r2SCAN + SOC gives hole transport in La2 O7 Sb1 Y1 (No. 74) a thermopower at 300 K for a doping level of 1e+18 cm⁻³ of 561 μV/K, a thermopower at 300 K for a doping level of 1e+19 cm⁻³ of 364 μV/K, a thermopower at 300 K for a doping level of 1e+20 cm⁻³ of 180 μV/K and a thermopower at 300 K for a doping level of 1e+21 cm⁻³ of 54 μV/K. r2SCAN + SOC predicts that electrons in the conduction band of F11 La1 Zr2 (No. 72) has a thermopower at 300 K for a doping level of 1e+18 cm⁻³ of -691 μV/K, a thermopower at 300 K for a doping level of 1e+19 cm⁻³ of -493 μV/K, a thermopower at 300 K for a doping level of 1e+20 cm⁻³ of -295 μV/K and a thermopower at 300 K for a doping level of 1e+21 cm⁻³ of -107 μV/K. HSE06 + SOC predicts that electrons in the conduction band of Ba2 Cu2 O5 (No. 33) (remark: The electrons are so heavy that they may hop rather than move in bands, which the calculation assumes) has a thermopower at 300 K for a doping level of 1e+18 cm⁻³ of -715 μV/K, a thermopower at 300 K for a doping level of 1e+19 cm⁻³ of -516 μV/K, a thermopower at 300 K for a doping level of 1e+20 cm⁻³ of -318 μV/K and a thermopower at 300 K for a doping level of 1e+21 cm⁻³ of -125 μV/K. HSE06 + SOC gives electrons in the conduction band of magnesium orthoarsenate (Mg3(AsO4)2) (No. 14) a thermopower at 300 K for a doping level of 1e+18 cm⁻³ of -392 μV/K, a thermopower at 300 K for a doping level of 1e+19 cm⁻³ of -202 μV/K and a thermopower at 300 K for a doping level of 1e+20 cm⁻³ of -63 μV/K. r2SCAN + SOC predicts that electrons in the conduction band of Cd1 Hg2 S2 Se1 (No. 36) (remark: The undoped crystal's own electrons and holes change the coefficient by 10 μV/K or more up to 10¹⁸ per cm³ at 600 K and up to 10¹⁸ at 900 K, and the second set's often at heavier doping and lower temperature too. Those values hang on the gap, and on giving electrons and holes the same relaxation time. r2SCAN usually makes a gap too narrow. HSE06 gives these bands a gap of 0.79 eV) has a thermopower at 300 K for a doping level of 1e+18 cm⁻³ of -127 μV/K and a thermopower at 300 K for a doping level of 1e+19 cm⁻³ of -45 μV/K. HSE06 + SOC predicts that electrons in the conduction band of nevskite (bismuth monoselenide) (No. 164) has a thermopower at 300 K for a doping level of 1e+18 cm⁻³ of -25 μV/K, a thermopower at 300 K for a doping level of 1e+19 cm⁻³ of -32 μV/K and a thermopower at 300 K for a doping level of 1e+20 cm⁻³ of -56 μV/K. r2SCAN + SOC predicts that electrons in the conduction band of S2 Sc2 Te1 (No. 71) (remark: The undoped crystal's own electrons and holes change the coefficient by 10 μV/K or more up to 10¹⁸ per cm³ at 900 K, and the second set's often at heavier doping and lower temperature too. Those values hang on the gap, and on giving electrons and holes the same relaxation time. r2SCAN usually makes a gap too narrow. HSE06 gives these bands a gap of 1.43 eV) has a thermopower at 300 K for a doping level of 1e+18 cm⁻³ of -507 μV/K, a thermopower at 300 K for a doping level of 1e+19 cm⁻³ of -311 μV/K, a thermopower at 300 K for a doping level of 1e+20 cm⁻³ of -135 μV/K and a thermopower at 300 K for a doping level of 1e+21 cm⁻³ of -53 μV/K. r2SCAN + SOC predicts that hole transport in dicopper oxide (Cu2O) (No. 63) (remark: The undoped crystal's own electrons and holes change the coefficient by 10 μV/K or more up to 10¹⁸ per cm³ at 600 K and up to 10¹⁹ at 900 K, and the second set's often at heavier doping and lower temperature too. Those values, of which some even have their sign reversed, hang on the gap, and on giving electrons and holes the same relaxation time. r2SCAN usually makes a gap too narrow. HSE06 gives these bands a gap of 1.89 eV) has a thermopower at 300 K for a doping level of 1e+18 cm⁻³ of 662 μV/K, a thermopower at 300 K for a doping level of 1e+19 cm⁻³ of 465 μV/K, a thermopower at 300 K for a doping level of 1e+20 cm⁻³ of 276 μV/K and a thermopower at 300 K for a doping level of 1e+21 cm⁻³ of 126 μV/K. r2SCAN + SOC gives electrons in BiTaO4 (Pnc2) a thermopower at 300 K for a doping level of 1e+18 cm⁻³ of -642 μV/K, a thermopower at 300 K for a doping level of 1e+19 cm⁻³ of -444 μV/K, a thermopower at 300 K for a doping level of 1e+20 cm⁻³ of -253 μV/K and a thermopower at 300 K for a doping level of 1e+21 cm⁻³ of -88 μV/K. HSE06 + SOC gives hole transport in Cu1 Mg1 O4 V1 (No. 63) a thermopower at 300 K for a doping level of 1e+18 cm⁻³ of 752 μV/K, a thermopower at 300 K for a doping level of 1e+19 cm⁻³ of 554 μV/K, a thermopower at 300 K for a doping level of 1e+20 cm⁻³ of 359 μV/K and a thermopower at 300 K for a doping level of 1e+21 cm⁻³ of 181 μV/K. r2SCAN + SOC gives holes in AgSn2(PO4)3 (R-3c) (remark: The holes are so heavy that they may hop rather than move in bands, which the calculation assumes) a thermopower at 300 K for a doping level of 1e+18 cm⁻³ of 703 μV/K, a thermopower at 300 K for a doping level of 1e+19 cm⁻³ of 505 μV/K, a thermopower at 300 K for a doping level of 1e+20 cm⁻³ of 308 μV/K and a thermopower at 300 K for a doping level of 1e+21 cm⁻³ of 121 μV/K.